DFT results

According to DFT-r2SCAN, CoMnSb (Fm-3m, cubic) has a mean Bader charge on manganese atoms of 0.68 e, a mean Bader charge on cobalt atoms of -0.41 e and a mean Bader charge on antimony atoms of -0.28 e.

According to DFT-r2SCAN, GeO6SnTi (P-31c, trigonal) has an rms vibrational amplitude of oxygen in the c direction at 298 K of 0.068 Å and an O RMS displacement ⊥ c at 298 K of 0.065 Å.

According to r2SCAN+rVV10 with HSE06 band edges, the monoclinic Ta2O5(110)/tetragonal AlInP2(100) [zincblende (110)] heterointerface has a valence band offset ΔE_v (positive if lower in AlInP2) of -3.45 eV and a conduction band offset ΔE_c (positive if lower in AlInP2) of -0.950 eV.

At the DFT-r2SCAN level, Al2MgS6Te (C2/c, monoclinic) (T/K = 600) shows an intragrain lattice thermal conductivity along a for a grain size of 100 nm of 1.1 W/m·K, a lattice thermal conductivity κ_L of an individual 100 nm crystallite along the b axis of 0.96 W/m·K and an intragrain lattice thermal conductivity along c for a grain size of 100 nm of 1.6 W/m·K.

At the rigid-ion Morse (force field) level, ordered MgZnSn0.5Ge0.5O4 (C2/m, monoclinic) shows a K_0 of 160 GPa.

At the r2SCAN+U level, CuNiGe2O6 (C2/c) shows a shear elastic modulus of 39.3 GPa, a Young's modulus E of 106 GPa, a Poisson's ratio (μ) of 0.36, a theoretical density of 5.53 g/cm3, an incompressibility K of 112 GPa and a Ranganathan–Ostoja-Starzewski anisotropy index of 6.9.

According to r2SCAN+rVV10 with HSE06 band edges, Fm-3m TbAs(100) on Fm-3m SnF3(100) (remark: this method failed a lab check: a barrier's change between two metals on one substrate; 4f levels left out) has an n-type barrier height of 1.53 eV and a p-type barrier height of 2.44 eV.

According to DFT-r2SCAN, ScAu2Zn (P4/mmm) has a magnitude of the Zn quadrupole coupling constant of 1.72 MHz and a highest Zn NQR frequency of 0.516 MHz.